* Ba₂Sr₆Pt (space group Fm3̄m): r2SCAN meta-GGA ⟨q_Bader⟩(Ba) 0.44 e, ⟨q_Bader⟩(Sr) 0.33 e, ⟨q_Bader⟩(Pt) -2.84 e